Calculated properties

- silver indium telluride in I-42d, temperature: 600, bands: hse06, carriers: holes, doping: 19: strained cells' levels (r²SCAN, without spin-orbit coupling) deformation potential E_def of the valence band 2.7 eV
- Ag2AuTaTe4 in P-42m, temperature: 600, bands: hse06, carriers: holes, doping: 19: strained cells' levels (r²SCAN, without spin-orbit coupling) deformation potential E_def of the valence band 1.1 eV